Computed values

Sc$_{4}$O$_{5}$ (I4/m, tetragonal) by r²SCAN, harmonic -> highest frequency in the r²SCAN phonon dispersion 491 1/cm, lowest r2SCAN vibrational frequency among modes that double the unit cell (negative for an imaginary mode) 131 1/cm, upper-to-lower edge frequency ratio of the lowest phonon band gap (r2SCAN, 1 if no gap) 1.08, C$_{V}$ per unit volume at 298 K (r²SCAN, harmonic) 2.813 MJ/(m³·K)
Cu2ZnSnS4 (I-42m) by r²SCAN, harmonic -> highest frequency in the r²SCAN phonon dispersion 358 1/cm, lowest r2SCAN vibrational frequency among modes that double the unit cell (negative for an imaginary mode) 58 1/cm, upper-to-lower edge frequency ratio of the lowest phonon band gap (r2SCAN, 1 if no gap) 1.43, RMS displacement of Sn along one axis at 0 K (r2SCAN) 0.0379 Å, r2SCAN Sn-projected mean phonon frequency ⟨ω⟩ 141 1/cm, ⟨F⟩_Sn (r²SCAN) 206 N/m